Computed values

orthorhombic Ba2SeF2 (Fddd, no. 70) was studied in r2SCAN+rVV10, where its electron band mass equals 0.83 m_e.

apatite-type NaSr3Gd(PO4)3F was studied in DFT (r2SCAN), where its C11 equals 140 GPa, its C12 equals 54.3 GPa, its C13 equals 45.7 GPa, its C33 equals 165 GPa, its C44 equals 33.5 GPa and its C14 equals 4.8 GPa.